Computed values

CdLiCsSe2 [I-4m2, #119] by SOGGA => unit cell volume (10 atoms) 271.2 Å³
BiLiCs2Br6 [P4/mmm, #123] by GGA-PBEsol => cell volume V 359.2 Å³, number of formula units Z 1